First-principles data

Compound; Space group; Theory; Result
orthorhombic ZnSnN2; Pna21; r²SCAN+D3(BJ); "volume of the unit cell (16 atoms) 213.9 Å³; volume per atom 13.37 Å³"
Ag; Fm-3m; DFT-PBE; "volume of the unit cell 71.13 Å³; number of atoms in the cell 4"
hexagonal Pd-Ni compound Pd3Ni13; P-6m2; PET-OMat-S (machine-learned potential); "volume of the unit cell 187.4 Å³; number of atoms in the cell 16; volume per atom 11.71 Å³"
triclinic calcium titanium oxide (Ca4Ti4O11); P1; DFT-r2SCAN; "volume of the unit cell 225.5 Å³; number of formula units Z 1"
AgAl(SeO4)2; C2/m; DFT-r2SCAN; "volume of the unit cell 311.3 Å³; number of formula units Z 2; volume per atom 12.97 Å³"
orthorhombic Ta-Nb compound Ta2Nb3; Fmmm; rev-vdW-DF2; "volume of the unit cell 360.1 Å³; number of formula units Z 4"
Ti2RhNi8; C2/m; DFT-PBEsol; "volume of the unit cell (22 atoms) 250.4 Å³; volume per atom 11.38 Å³"
cubic zirconium oxide; -; LAK; "volume of the unit cell 135.2 Å³; number of atoms in the cell 12; volume per atom 11.27 Å³"
cubic KWSbO6; F-43m; DFT-r2SCAN; volume of the unit cell (Z = 4) 466.2 Å³
aragonite-type lanthanum borate; -; DFT-r2SCAN; "volume of the unit cell 248.0 Å³; number of formula units Z 4; volume per atom 12.40 Å³"
tetragonal iron aluminum silicide (FeAlSi); P4/nmm; DFT-r2SCAN; "volume of the unit cell 80.22 Å³; number of formula units Z 2"
NaPbCrF6; P-31c; r²SCAN+U; "volume of the unit cell (Z = 2) 268.6 Å³; volume per atom 14.92 Å³"
tetragonal W-Ni-Ir compound WNi2Ir; I4/mmm; DFT-r2SCAN; volume of the unit cell (Z = 2) 101.5 Å³
orthorhombic Ca-Mo-Au compound CaMo4Au2; Pmma; DFT-r2SCAN; "volume of the unit cell 255.8 Å³; number of atoms in the cell 14"
BaZnOS; P63mc; DFT-r2SCAN; "volume of the unit cell 171.7 Å³; number of atoms in the cell 8; volume per atom 21.47 Å³"
GeSi3C4; P-43m; DFT-PBEsol; "volume of the unit cell 86.32 Å³; number of formula units Z 1; volume per atom 10.79 Å³"